DFT results

Task: estimate the r²SCAN+U and HSE06 result for copper chromium oxide (CuCr2O6) in #2.
Answer: frequency ω of the strongest infrared-active mode 495 1/cm, IR intensity of the most intense mode 2481 km/mol, IR intensity summed over all modes 7334 km/mol and max. polar LO freq. 1004 1/cm

Q: What does PET-OMat-S (machine-learned potential) give for intermetallic AuAgCu2 in #47?
A: The lowest ω_opt(Γ) (< 0 if imaginary) is 76.63 1/cm.

Q: What does DFT (r2SCAN) give for intermetallic LaY2Ag2 in #63?
A: The silver 4d occupation number per atom is 9.7 and the occupied Ag 4d band center relative to the Fermi level is -5.13 eV.

Task: estimate the r²SCAN+U result for strontium iron ruthenium oxide (Sr8Fe2Ru2O13) in #12.
Answer: valence-band hole effective mass at an angle of 8° to c 37 m₀

Q: What does r²SCAN shifted to the HSE06 gap give for palladium vanadium oxide (PdV2O6) in #12?
A: The refractive index (589 nm, 19° from c) is 2.74, the refractive index nb at 589 nm is 2.84 and the index of refraction at 589 nm along a principal axis tilted 40° from a is 3.51.

Task: estimate the DFT (r2SCAN) result for chromium protactinium oxide (CrPa4O10) in #2.
Answer: average net Bader charge per Cr atom 1.53 e, average net Bader charge per Pa atom 2.85 e and average net Bader charge per O atom -1.29 e

Task: estimate the r²SCAN with HSE06 band edges result for interstitial N in In2AlN3 in Cmc21.
Answer: ZPL (e⁻ capture at q = +2) 1.48 eV, lattice reorganization energy λ (e⁻ capture, initial q = +2) 0.57 eV, avg. phonon energy (e⁻ capture at q = +2) 129 meV, lower bound on the electron–phonon coupling strength (Huang–Rhys S) for electron capture at defect charge +2 4.4 and Eem (radiative e⁻ capture, initial charge +2) 0.91 eV

Q: What does vdW-DF-cx give for the (100) face of calcium scandium selenide (CaScSe2) in #129 (4.0 Å film)?
A: The DOS near EF (about ±0.2 eV) is 0.591 states/eV per atom.

Q: What does r²SCAN+rVV10 give for C13H16Ru in P-1?
A: The NN C–H separation is 1.08 Å, the nearest-neighbour spacing d(C–C) is 1.41 Å and the NN Ru–C separation is 2.12 Å.

Task: estimate the r²SCAN+rVV10 result for intermetallic Hf4Ru3Zn in #123.
Answer: atomic volume 16.9 Å³/atom

Task: estimate the MACE-MPA-0 (machine-learned potential) result for Pb5S3Se2 in Immm.
Answer: lowest ω_opt(Γ) (< 0 if imaginary) -28.46 1/cm

Q: What does DFT (r2SCAN) give for intermetallic Ti2NbZn in #123?
A: The imaginary part of the interband dielectric function at 0.5 eV is 57, the imaginary part of the interband dielectric function at 0.75 eV is 52, the imaginary part of the interband dielectric function at 1 eV is 49, the imaginary part of the interband dielectric function at 1.25 eV is 27, the imaginary part of the interband dielectric function at 1.5 eV is 22 and the imaginary part of the interband dielectric function at 2 eV is 23.

Q: What does DFT (r2SCAN) give for Rb3NpGe2O8 in #12?
A: The Np magnetic moment is 1.80 Bohr magnetons.

Q: What does r²SCAN with HSE06 band edges give for YB12 on GaN(10-10) (remark: this method failed its lab check)?
A: The electron barrier height is 0.51 eV and the hole barrier height is 2.64 eV.

Task: estimate the AM05 result for nickel boride (NiB) in #63 (+6.75% shear strain between [100] and [010]).
Answer: DOS near EF (about ±0.2 eV) 0.297 states/eV per atom and average electron speed at the Fermi level 4.469 10⁵ m/s

Task: estimate the r²SCAN+rVV10 result for cesium bismuth zinc telluride (CsBiZnTe3) in #63 (at 300 K).
Answer: phonon thermal conductivity in the a direction inside one 100 nm grain 1.1 W/m·K, phonon thermal conductivity in the b direction inside one 100 nm grain 0.30 W/m·K and c-axis κph within one 100 nm crystallite 0.90 W/m·K

Q: What does hybrid DFT (HSE06) give for a Ni(Zn) center in defect chalcopyrite ZnAl2Se4?
A: The E(−/0) - E_VBM is 2.07 eV and the E_CBM - E(−/0) is 1.22 eV.

Task: estimate the DFT (r2SCAN) result for the Ni–Zr exchange defect in Ni3Sn-type ZrNi3 (charge: 0).
Answer: close anti-site pair energy 3.64 eV

Experimentally, CaBPO5 (P3121) has a density of 3.106 g/cm³ (hexagonal).
Q: What does DFT (r2SCAN) give for CaBPO5 in P3121?
A: The energy above hull (E_hull) is 0.0 meV/atom, the cohesive energy per atom is 6.10 eV per atom and the crystallographic density Dx is 3.16 g/cm3.

Task: estimate the DFT (r2SCAN) result for LaPdCuSi2 in I-4m2.
Answer: unscreened free-carrier plasma energy ħω_p 5.39 eV, lowest unscreened intraband plasma energy over electric-field directions 4.95 eV, lowest plasmon energy 14.34 eV, plasmonic FOM (−Re ε/Im ε) at 633 nm 0.02, total solar absorptance of an opaque surface 45 % and luminous transmittance of a 10 nm thick film 35 %

Task: estimate the r²SCAN+rVV10 result for Rb6SeBr2Cl2 in #12.
Answer: DOS effective mass md* of the conduction band 0.51 m₀, Nc at 300 K 9.2e+18 cm^-3, energy distance from the lowest conduction band to the next 1.97 eV, mh* 50 m₀, hole density-of-states effective mass 18 m₀ and hole effective density of states (Nv) at 300 K 1.9e+21 cm^-3

Q: What does r²SCAN+rVV10 give for C14H13NO4S in #2?
A: The NN H–N separation is 1.02 Å, the NN H–O separation is 1.02 Å, the NN C–H separation is 1.08 Å, the NN C–O separation is 1.24 Å, the nearest-neighbour spacing d(C–C) is 1.38 Å and the NN O–S separation is 1.44 Å.

Task: estimate the DFT (r2SCAN) result for intermetallic BaAuZn2 in #63.
Answer: barium 5p occupation number per atom 6.0, occupied Ba 5p band center relative to the Fermi level -14.15 eV, gold 5d occupation number per atom 9.8, occupied Au 5d band center relative to the Fermi level -5.04 eV, zinc 3d occupation number per atom 10 and occupied Zn 3d band center relative to the Fermi level -7.42 eV

Task: estimate the r²SCAN with HSE06 band edges result for Ge on Te's site in MgGeTeO6 in P-31c (remark: further charges may be stable).
Answer: E(2−/−) - E_VBM 2.75 eV and E_CBM - E(2−/−) 1.98 eV

Q: What does hybrid DFT (HSE06) give for PbCuVO4(OH) in Pnma?
A: The electronic contribution to the dielectric constant is 4.46, the refractive index is 2.11, the birefringence Δn is 0.104, the optical reflectivity at photon energies below Eg is 0.128 and the electronic dipole polarizability is 13.8 Å³ per formula unit.

Q: What does DFT (r2SCAN) give for intermetallic La2Pt2Ag3 in #12?
A: The principal component of the electric field gradient at the lanthanum site is 4.62 ×10²¹ V/m², the La quadrupolar coupling magnitude is 23.0 MHz and the highest-frequency La NQR line is 4.76 MHz.

Task: estimate the DFT (r2SCAN) result for chi-Mo5Re24.
Answer: L* (CIELAB colour) 82, CIELAB a* 0.00, CIELAB yellow-blue coordinate b* 3 and chroma in the CIE L*a*b* colour space 3

Q: What does DFT (r2SCAN) give for Na2ZnB6O11 in #15?
A: The principal component of the electric field gradient at the sodium site is 0.92 ×10²¹ V/m², the ηQ(Na) is 0.64, the Na quadrupolar coupling magnitude is 2.30 MHz, the highest-frequency Na NQR line is 1.23 MHz, the principal component of the electric field gradient at the zinc site is 17.7 ×10²¹ V/m² and the ηQ(Zn) is 0.20.

Q: What does DFT (r2SCAN) give for AlPSeS3 in P1 (at 300 K)?
A: The phonon thermal conductivity along the a axis is 5.8 W/m·K, the κ_lat (b axis) is 5.5 W/m·K and the lattice part of the thermal conductivity along c is 6.5 W/m·K.

Task: estimate the HSE06 with spin-orbit coupling where it matters, averaged at 300 K, over all directions result for indium sulfide (InS) in #58.
Answer: average hole effective mass (HSE06) 0.58 m₀

Q: What does DFT (r2SCAN) give for intermetallic Y2IrPdAl4 in #38?
A: The B0 is 97 GPa.

Q: What does r²SCAN+rVV10 give for cesium calcium uranium sulfide (Cs2Ca2US6) in #12?
A: The mh* along b is 1.9 m₀, the hole effective mass at 9° from the a axis is 2.0 m₀ and the hole effective mass mh* at 9° from the (001) normal is 4.7 m₀.